Simulation summary

| formula | space group | functional | result |
|---|---|---|---|
| ZnAuCuPt | #47 | r²SCAN | field gradient Vzz (Cu) 2.40 ×10²¹ V/m²; field gradient's asymmetry (Cu) 1; quadrupole coupling size (Cu) 12.8 MHz; highest NQR line (Cu) 7.38 MHz; field gradient Vzz (Zn) 3.05 ×10²¹ V/m²; field gradient's asymmetry (Zn) 0.06 |
| Co<sub>2</sub>Ba<sub>2</sub>FrF<sub>9</sub> | #160 | r2SCAN+U | field gradient Vzz (Fr) 10.4 ×10²¹ V/m²; field gradient's asymmetry (Fr) 0.00 |
| SnSr<sub>2</sub>S<sub>4</sub> | #62 | r2SCAN+rVV10 | field gradient Vzz (Sn) -3.57 ×10²¹ V/m²; field gradient's asymmetry (Sn) 0.47 |
| CuY<sub>2</sub>B<sub>2</sub> | #65 | r²SCAN | field gradient Vzz (Y) 6.57 ×10²¹ V/m²; field gradient's asymmetry (Y) 0.24; field gradient Vzz (Cu) -0.63 ×10²¹ V/m²; field gradient's asymmetry (Cu) 0.47; quadrupole coupling size (Cu) 3.35 MHz; highest NQR line (Cu) 1.73 MHz |
| Ir<sub>2</sub>ScYGe<sub>4</sub> | #71 | r²SCAN | field gradient Vzz (Y) 6.07 ×10²¹ V/m²; field gradient's asymmetry (Y) 0.55; field gradient Vzz (Sc) -1.02 ×10²¹ V/m²; field gradient's asymmetry (Sc) 0.94; quadrupole coupling size (Sc) 5.41 MHz; highest NQR line (Sc) 1.05 MHz |
| AlAuTi<sub>2</sub> | #123 | r²SCAN | field gradient Vzz (Ti) -0.86 ×10²¹ V/m²; quadrupole coupling size (Ti) 5.12 MHz; highest NQR line (Ti) 1.09 MHz; field gradient Vzz (Al) -2.48 ×10²¹ V/m²; field gradient's asymmetry (Al) 0.00 |
| MnBa<sub>2</sub>Se<sub>2</sub>F<sub>2</sub> | #115 | r²SCAN | field gradient Vzz (Ba) -2.14 ×10²¹ V/m²; field gradient's asymmetry (Ba) 0.23; quadrupole coupling size (Ba) 12.2 MHz; highest NQR line (Ba) 6.17 MHz; field gradient Vzz (Mn) 1.19 ×10²¹ V/m²; field gradient's asymmetry (Mn) 0.00 |
| Al<sub>3</sub>Pd<sub>2</sub>Ti<sub>3</sub> | #47 | r²SCAN | field gradient Vzz (Pd) 5.73 ×10²¹ V/m²; field gradient's asymmetry (Pd) 0.32; quadrupole coupling size (Pd) 91.5 MHz; highest NQR line (Pd) 26.9 MHz |
| MnTl2SnPo4 | I-42m | r2SCAN+rVV10 | field gradient Vzz (Sn) 1.22 ×10²¹ V/m²; field gradient's asymmetry (Sn) 0.00; field gradient Vzz (Po) 95.6 ×10²¹ V/m²; field gradient's asymmetry (Po) 0.09 |
| VCaB<sub>4</sub> | #191 | r²SCAN | field gradient Vzz (Ca) -3.18 ×10²¹ V/m²; field gradient's asymmetry (Ca) 0.01; quadrupole coupling size (Ca) 3.14 MHz; highest NQR line (Ca) 0.673 MHz; field gradient Vzz (V) -0.92 ×10²¹ V/m²; field gradient's asymmetry (V) 0.16 |
| Li<sub>6</sub>RbSbO<sub>6</sub> | #166 | r²SCAN | field gradient Vzz (Rb) -5.88 ×10²¹ V/m²; field gradient's asymmetry (Rb) 0.00; quadrupole coupling size (Rb) 19.0 MHz; highest NQR line (Rb) 9.48 MHz; field gradient Vzz (Li) 0.22 ×10²¹ V/m²; field gradient's asymmetry (Li) 0.29 |
| CrFeMgO<sub>4</sub> | #74 | r2SCAN+U | field gradient Vzz (Cr) 0.92 ×10²¹ V/m²; field gradient's asymmetry (Cr) 0.40; quadrupole coupling size (Cr) 3.35 MHz; highest NQR line (Cr) 1.72 MHz |
| RhMnO<sub>4</sub> | #109 | r2SCAN+U | field gradient Vzz (Mn) 2.32 ×10²¹ V/m²; field gradient's asymmetry (Mn) 0.56; quadrupole coupling size (Mn) 18.5 MHz; highest NQR line (Mn) 5.25 MHz; field gradient Vzz (Rh) -7.35 ×10²¹ V/m²; field gradient's asymmetry (Rh) 0.21 |
| AgSr<sub>4</sub> | #43 | r²SCAN | field gradient Vzz (Ag) 1.05 ×10²¹ V/m²; field gradient's asymmetry (Ag) 0.04 |
| C<sub>12</sub>H<sub>12</sub>CdCl<sub>2</sub>N<sub>2</sub> | #15 | r2SCAN+rVV10 | field gradient Vzz (Cl) -6.49 ×10²¹ V/m²; field gradient's asymmetry (Cl) 0.67; quadrupole coupling size (Cl) 12.8 MHz; highest NQR line (Cl) 6.87 MHz |
| SnGa<sub>4</sub>Zn<sub>4</sub> | #12 | r²SCAN | field gradient Vzz (Ga) -5.72 ×10²¹ V/m²; field gradient's asymmetry (Ga) 0.31; quadrupole coupling size (Ga) 23.7 MHz; highest NQR line (Ga) 12.0 MHz; field gradient Vzz (Sn) -13.3 ×10²¹ V/m²; field gradient's asymmetry (Sn) 0.26 |
| WHo<sub>2</sub>Ba<sub>3</sub>O<sub>9</sub> | #164 | r²SCAN | field gradient Vzz (W) 2.88 ×10²¹ V/m²; field gradient's asymmetry (W) 0.00 |
| SnCrYO<sub>6</sub> | #9 | r2SCAN+U | field gradient Vzz (Sn) -9.46 ×10²¹ V/m²; field gradient's asymmetry (Sn) 0.56 |
| Pd6Sn2As | P-62m | r²SCAN | field gradient Vzz (Sn) 12.5 ×10²¹ V/m²; field gradient's asymmetry (Sn) 0.00; field gradient Vzz (As) -1.12 ×10²¹ V/m²; field gradient's asymmetry (As) 0.00; quadrupole coupling size (As) 8.39 MHz; highest NQR line (As) 4.20 MHz |
| Ga<sub>2</sub>Sc<sub>5</sub>Ge<sub>2</sub> | #64 | r²SCAN | field gradient Vzz (Ga) 3.44 ×10²¹ V/m²; field gradient's asymmetry (Ga) 0.56; quadrupole coupling size (Ga) 14.2 MHz; highest NQR line (Ga) 7.48 MHz; field gradient Vzz (Ge) 7.17 ×10²¹ V/m²; field gradient's asymmetry (Ge) 0.27 |
| LaSi10 | P63/mmc | r²SCAN | field gradient Vzz (La) 9.63 ×10²¹ V/m²; field gradient's asymmetry (La) 0.00; quadrupole coupling size (La) 48.0 MHz; highest NQR line (La) 10.3 MHz |
| AlRh<sub>4</sub>La<sub>2</sub>Si<sub>3</sub> | #115 | r²SCAN | field gradient Vzz (La) 5.34 ×10²¹ V/m²; field gradient's asymmetry (La) 0.41; quadrupole coupling size (La) 26.6 MHz; highest NQR line (La) 5.60 MHz; field gradient Vzz (Al) -0.74 ×10²¹ V/m²; field gradient's asymmetry (Al) 0.00 |
| C17H15NS | P21 | r2SCAN+rVV10 | field gradient Vzz (N) -8.79 ×10²¹ V/m²; field gradient's asymmetry (N) 0.14; quadrupole coupling size (N) 4.35 MHz; highest NQR line (N) 3.41 MHz; field gradient Vzz (S) 16.7 ×10²¹ V/m²; field gradient's asymmetry (S) 0.64 |
| AlMo<sub>5</sub>V<sub>6</sub> | #71 | r²SCAN | field gradient Vzz (Al) 0.35 ×10²¹ V/m²; field gradient's asymmetry (Al) 0.13; quadrupole coupling size (Al) 1.23 MHz; highest NQR line (Al) 0.368 MHz |